Computed values

| crystal | symmetry | theory | unit cell volume [Å³] | number of formula units Z |
|---|---|---|---|---|
| YLu2Ag3 | P4/mmm | DFT (PBEsol) | 132.1 | 1 |